Calculated properties

r²SCAN + SOC gives n-type conduction in Sr-celsian (strontium aluminosilicate) (space group C2/c) a S (900 K, doping 1e+18 cm⁻³) of -540 μV K⁻¹, a S (900 K, doping 1e+19 cm⁻³) of -343 μV K⁻¹ and a S (900 K, doping 1e+20 cm⁻³) of -160 μV K⁻¹.
r²SCAN + SOC gives n-type conduction in monoclinic Nb12WO33 a S (900 K, doping 1e+18 cm⁻³) of -663 μV K⁻¹, a S (900 K, doping 1e+19 cm⁻³) of -465 μV K⁻¹, a S (900 K, doping 1e+20 cm⁻³) of -271 μV K⁻¹ and a S (900 K, doping 1e+21 cm⁻³) of -117 μV K⁻¹.
HSE06 + SOC gives holes in Ag2InGaS4 (space group I-4) a S (900 K, doping 1e+18 cm⁻³) of 753 μV K⁻¹, a S (900 K, doping 1e+19 cm⁻³) of 555 μV K⁻¹, a S (900 K, doping 1e+20 cm⁻³) of 359 μV K⁻¹ and a S (900 K, doping 1e+21 cm⁻³) of 178 μV K⁻¹.
HSE06 + SOC gives n-type conduction in Bi2 Ge3 Te6 (space group R-3m) a S (900 K, doping 1e+20 cm⁻³) of -119 μV K⁻¹.